HSE06 hybrid DFT predicts that the 1s core orbital of nitrogen in Ba₂N₃Ta (C2/c) has a binding energy relative to the valence band maximum of 393.77 eV.
r2SCAN + spin-orbit coupling gives holes in PbSeO3 (P21/m) a thermoelectric power at room temperature and a carrier density of 1e+18 cm⁻³ of 607 μV/K, a thermoelectric power at room temperature and a carrier density of 1e+19 cm⁻³ of 409 μV/K, a thermoelectric power at room temperature and a carrier density of 1e+20 cm⁻³ of 215 μV/K and a thermoelectric power at room temperature and a carrier density of 1e+21 cm⁻³ of 62 μV/K.
HSE06 hybrid DFT predicts that As₂Ga₄PSb (Amm2) has a computed lowest direct band-gap energy E_dir of 0.520 eV and an orientationally averaged effective hole mass (harmonic average) of 0.133 m_e.
SevenNet-l3i5 (machine-learned potential) predicts that Fe₂Mn₅Ni₇ (P4/mmm) (+3.6% biaxial strain in the (001) plane, other dimensions held) has an E_strained − E_unstrained of 32.40 meV per atom and a mean in-plane stress σ_∥ (positive = tensile) of 10.76 GPa.
r2SCAN meta-GGA gives Ag₂EuZn₃ (P6/mmm) a mean Bader atomic volume of europium of 20.5 Å³, a mean Bader atomic volume of silver of 20.2 Å³ and a mean Bader atomic volume of zinc of 17.6 Å³.
r2SCAN+rVV10 gives GaS₅SnTa (P-3) (no spin) a volume per atom of 21.7 Å³/atom.
r2SCAN meta-GGA gives InGeO3 (P-31m) (at 300 K) a phonon frequency at which cumulative κ_lat reaches 50% of the total of 49 cm-1 and a phonon frequency at which cumulative κ_lat reaches 90% of the total of 132 cm-1.
r2SCAN+rVV10 with HSE06 band edges gives I4/mmm Ca₂ZnN₂(001) covered by R3m Sb₂TeSe₂(0001) a conduction band offset (Sb₂TeSe₂ relative to Ca₂ZnN₂) of -1.56 eV.
HSE06+D3 predicts that Kr (Fm-3m) has an energy at which optical absorption first reaches 10 per micrometre of 9.207 eV, a reflectivity at 589 nm of 2.238 %, a n(589 nm) of 1.352, a k (589 nm) of 0.000, a n(193 nm) of 1.429 and a k (193 nm) of 0.000. Experimentally, Kr (solid, Fm-3m) has a refractive index of 1.367 (at 589 nm, 67 K).
r2SCAN+rVV10 gives francisite-type BiCu₃IO₈Se₂ a ΔE_f of -0.91 eV atom⁻¹.
r2SCAN meta-GGA gives Pt5Cu7 (C222) a volume per atom of 13.3 Å³/atom.
r2SCAN meta-GGA gives GeLaNRh (P4/nmm) an unscreened Drude ħω_p of 3.66 eV, a lowest plasmon energy ħω_pl of 12.99 eV, a solar energy absorption of an opaque layer of 63 %, a luminous transmittance of a 10 nm thick film of 48 %, a hyperbolic window width of 0.00 eV and an average imaginary part of the interband relative permittivity (800–2500 nm) of 6.5.